Calculated properties

Q: What does r2SCAN meta-GGA give for Ag₂LiAsTeS₃ in Pmn2₁, no. 31?
A: The enthalpy of formation is -0.33 eV per atom.

Task: estimate the HSE06 hybrid DFT result for Ra2ScOsO6 in Fm-3m.
Answer: calculated smallest direct gap 1.95 eV

Task: estimate the r2SCAN+SOC result for PtMoVTi in F4̄3m, no. 216.
Answer: orbital magnetic moment of titanium with spins along the a axis -0.004 μB, orbital magnetic moment of vanadium with spins along the a axis 0.053 μB and orbital magnetic moment of platinum with spins along the a axis 0.007 μB

Task: estimate the r2SCAN meta-GGA result for Mn2TiS4 in Cm.
Answer: magnetic moment per atom 0.00 μB per atom

Q: What does r2SCAN meta-GGA give for Pt₅Rh₄V₄ in I4/m, no. 87?
A: The V 3d contribution to N(EF) in states per eV per V atom is 1.06, the Rh 4d contribution to N(EF) in states per eV per Rh atom is 0.67 and the Pt 5d contribution to N(EF) in states per eV per Pt atom is 0.33.

Task: estimate the DFT (PBEsol) result for SnHgSe in P3m1, no. 156.
Answer: bulk modulus B 29 GPa

Q: What does r2SCAN meta-GGA give for Y2WMoC3 in Cm?
A: The average atomic basin volume of yttrium from Bader analysis is 14.6 Å3, the average atomic basin volume of tungsten from Bader analysis is 17.2 Å3, the average atomic basin volume of molybdenum from Bader analysis is 16.6 Å3 and the average atomic basin volume of carbon from Bader analysis is 13.7 Å3.

Q: What does HSE06 hybrid DFT give for O at the P position (O_P) in ordered CdGe₀.₅Si₀.₅P₂ in I4̄, no. 82 (remark: further charges may be stable)?
A: The (+/-) CTL above the VBM is 0.99 eV and the (+/-) CTL below the CBM is 1.09 eV.

Task: estimate the r2SCAN meta-GGA result for Sc2ZrPt3 in Immm.
Answer: calculated band gap Eg 0.00 eV

Task: estimate the r2SCAN+SOC result for CB electrons in CuP₃O₈ in C2/m, no. 12.
Answer: maximum power factor per unit relaxation time (PF/τ) for Seebeck magnitudes ≥ 100 μV/K at 300 K 3.6 ×10¹⁰ W/(m K² s), maximum power factor per unit relaxation time (PF/τ) for Seebeck magnitudes ≥ 100 μV/K at 600 K 10 ×10¹⁰ W/(m K² s) and maximum power factor per unit relaxation time (PF/τ) for Seebeck magnitudes ≥ 100 μV/K at 900 K 26 ×10¹⁰ W/(m K² s)

Task: estimate the OFR2 result for Ta at the W position (Ta_W) in Cr₂WV in P4/mmm, no. 123 (1 of 8 replaced) (remark: doubtful: it includes the strain energy of another functional's geometry).
Answer: energy of substitution 0.15 eV

Task: estimate the r2SCAN meta-GGA result for Rh7Sn3B2 in Cmmm.
Answer: ε2 at 3 eV excluding the intraband (Drude) term 11 and ε2 at 5 eV excluding the intraband (Drude) term 11

Q: What does r2SCAN meta-GGA give for ZnIr₅Ti₆ in C2/m, no. 12?
A: The average atomic basin volume of titanium from Bader analysis is 9.2 Å3, the average atomic basin volume of iridium from Bader analysis is 21.9 Å3 and the average atomic basin volume of zinc from Bader analysis is 14.3 Å3.

Task: estimate the r2SCAN meta-GGA result for Ca₄BaSi₃ in P4/mmm, no. 123.
Answer: Ca quadrupolar coupling constant CQ (absolute value) 0.588 MHz and highest zero-field quadrupole resonance frequency of the Ca nuclei 0.114 MHz

Task: estimate the r2SCAN meta-GGA result for Au₄PdCa in F4̄3m, no. 216.
Answer: ε′(633 nm) -10 and Im(ε) at 633 nm 14

Q: What does r2SCAN meta-GGA give for Al₅Fe₄W in P4/mmm, no. 123?
A: The average volume per atom is 13.3 Å³ per atom.

Task: estimate the HSE06 hybrid DFT result for Zr₃PbO₄F₆ in Fm3̄m, no. 225.
Answer: ion-clamped dielectric constant 3.77, n 1.94, birefringence magnitude 0.000, sub-gap reflectivity R 0.102 and high-frequency polarizability α∞ 18.8 Å³ per formula unit

Q: What does r2SCAN meta-GGA give for Al₅GaZn₆ in Cmmm, no. 65 (remark: metallic, and in good metals electrons carry most of the heat)?
A: The bulk-to-shear modulus ratio is 3.18, the speed of sound (longitudinal) is 4.79 km s⁻¹, the shear-wave speed cs is 2.26 km s⁻¹, the average acoustic velocity is 2.54 km s⁻¹, the Debye temperature (ΘD) is 304 K and the glass limit of κ_lat is 0.84 W m⁻¹ K⁻¹.

Q: What does r2SCAN meta-GGA give for Cd₅B₃O₉Cl in Cm, no. 8?
A: The shear modulus μ is 31.1 GPa, the E is 85.2 GPa, the Poisson's ratio ν is 0.37, the calculated density is 5.66 g/cm3, the hydrostatic bulk modulus is 107 GPa and the AU is 0.53.

Task: estimate the r2SCAN+rVV10 result for Ba₅P₄ in Cmce, no. 64 (remark: without LO-TO splitting).
Answer: highest Γ-point phonon frequency 366 cm-1

As measured, BN (cubic, F-43m) has a surface electron affinity of -0.3 eV.
Task: estimate the r2SCAN meta-GGA result for the (101̄0) w-BN surface in P6₃mc, no. 186 (BN termination above BN, from the bulk band edges).
Answer: surface electron affinity χ 0.80 eV

Q: What does rVV10 give for Al₂Cd₂Se₃Te₂ in P3̄m1, no. 164?
A: The conduction-band effective mass is 0.10 m_e.

Q: What does r2SCAN with HSE06 band edges give for Mg on the Mo site (Mg_Mo) in MoMgSr₂O₆ in I4/m, no. 87 (remark: further charges may be stable)?
A: The (-/2-) CTL above the VBM is 1.60 eV, the (-/2-) CTL below the CBM is 1.94 eV, the (2-/3-) CTL above the VBM is 1.75 eV, the (2-/3-) CTL below the CBM is 1.80 eV, the (3-/4-) CTL above the VBM is 2.15 eV and the (3-/4-) CTL below the CBM is 1.40 eV.

Task: estimate the r2SCAN meta-GGA result for Cu₂SrO₃ in Cmmm, no. 65 (at T = 600 K).
Answer: phonon thermal conductivity (κph) 4.0 W m⁻¹ K⁻¹, monoisotopic lattice thermal conductivity 4.0 W m⁻¹ K⁻¹, κL at 100 nm grain size 3.2 W m⁻¹ K⁻¹, lattice thermal diffusivity 1.3 mm²/s, constant-volume volumetric heat capacity ρc_v 2.99 MJ/(m³ K) and heat-capacity-weighted anharmonic linewidth-to-frequency ratio in percent 5.4

Q: What does r2SCAN meta-GGA give for SrPd2In in R-3m?
A: The reflectance at a wavelength of 450 nm is 46 %, the reflectance at a wavelength of 550 nm is 53 %, the reflectance at a wavelength of 633 nm is 51 % and the reflectance at a wavelength of 650 nm is 50 %.

Task: estimate the HSE06 hybrid DFT result for N at the O position (N_O) in Y₃LuO₆ in C2, no. 5 (on the 4c site with fractional coordinates (0.14, 0.38, 0.26)) (remark: further charges may be stable).
Answer: (3+/2+) CTL above the VBM 1.07 eV, (3+/2+) CTL below the CBM 4.52 eV, (2+/0) CTL above the VBM 1.70 eV, (2+/0) CTL below the CBM 3.89 eV, (0/-) CTL above the VBM 2.35 eV and (0/-) CTL below the CBM 3.24 eV

Q: What does r2SCAN meta-GGA give for PdTa₅ in Cmmm, no. 65?
A: The DOS at the Fermi level (SOC included) is 0.87 per eV per atom.

Experimentally, SiC (P63mc) has a hole mass of 1 m_e (6H, single overall value).
Task: estimate the DFT-LDA result for 6H-SiC.
Answer: directional harmonic mean hole mass ⟨1/mh*⟩⁻¹ 0.638 m_e and median of the energy distribution of optical transitions 7.315 eV

Task: estimate the r2SCAN meta-GGA result for a two-dimensional crystal of BiOI (biaxial in-plane strain ε = +0.75%).
Answer: conduction-band effective mass 0.19 m_e

Task: estimate the r2SCAN meta-GGA result for In₂Cu₃Ni₃ in Pmmm, no. 47.
Answer: bare Drude plasma energy 5.15 eV, minimum unscreened plasma energy over polarizations 4.09 eV, lowest plasmon excitation energy 13.26 eV, localised surface plasmon Q factor (−ε1/ε2) for 633 nm light 0.25, opaque-surface solar absorptance α_sol 35 % and visible light transmittance of a 10 nm film 27 %

Task: estimate the r2SCAN+rVV10 result for a Fm3̄m TiN (100)/I4̄ ZnIn₂Se₄ (001) stack, lattice match 2.
Answer: minimum distance across the interface d_min 2.66 Å and interface dipole potential step ΔV -1.63 eV

Task: estimate the r2SCAN meta-GGA result for Au₂AgLa₃ in P4/mmm, no. 123.
Answer: product of resistivity and electron mean free path along the least favourable axis 14.2 ×10⁻¹⁶ Ω m²